First-principles data

Compound; Space group; Method; Result
Cs₈Cd₉Te₁₅; Cm; r2SCAN+rVV10; volume of the conventional unit cell (Z = 2) 2509 Å³
YTiBr₂Cl₄; P1; DFT-LDA; "unit cell volume 197.2 Å³; number of atoms in the cell 8"